Computed values

r2SCAN+rVV10 run on monoclinic KLi3Al4Se6 (C2/m) finished: unit-cell volume = 635.9 Å³, number of formula units Z = 2, volume per atom = 22.71 Å³
DFT (PBEsol) run on tetragonal NbNi2Si3 (P-4m2) finished: volume of the unit cell = 84.38 Å³, number of atoms in the cell = 6, volume per atom = 14.06 Å³
rev-vdW-DF2 run on rhombohedral BaPbBr (R-3m) finished: unit cell volume (hexagonal axes, Z = 6) = 673.6 Å³
r2SCAN meta-GGA run on orthorhombic Zr2Co2Pb (Cmmm) finished: conventional cell volume (Z = 2) = 182.9 Å³, volume per atom = 18.29 Å³
PBE+U run on orthorhombic BaCr2P2O10 (Fddd) finished: unit cell volume (Z = 8) = 1453 Å³
HISS run on tetragonal YSi2 finished: unit cell volume = 227.0 Å³, number of formula units Z = 4, volume per atom = 18.92 Å³
PET-MAD-S 1.6 (machine-learned potential) run on orthorhombic Ga2Al2As3Sb (Cmm2) finished: unit cell volume = 390.1 Å³, number of formula units Z = 2, volume per atom = 24.38 Å³
SevenNet-0 (machine-learned potential) run on TiTaNbAl9 (Cm) finished: cell volume = 383.6 Å³, number of formula units Z = 2, volume per atom = 15.99 Å³
r2SCAN meta-GGA run on RhPb2 (Fm-3m) finished: unit cell volume (12 atoms) = 289.4 Å³
PBEsol+D3 run on monoclinic Na3LiO4 (Cm) finished: volume of the unit cell = 200.6 Å³, number of formula units Z = 2
rigid-ion Morse (force field) run on tetragonal MgO (P42/mnm) finished: volume of the unit cell = 100.9 Å³, number of atoms in the cell = 8
DFT (PBEsol) run on triclinic CsSnTe2S (P1) finished: unit cell volume = 371.5 Å³, number of atoms in the cell = 10, volume per atom = 37.15 Å³